Calculated properties

Formula & Space group & Theory & Cell volume (12 atoms) [Å³] \\
\hline
TaNbV3Ge & P63mc & r²SCAN & 179.3 \\